DFT results

With DFT-HSE06, we obtain for Zr6RuRh (I4/mmm) a volume of the unit cell (Z = 2) of 320.9 Å³ and a volume per atom of 20.06 Å³.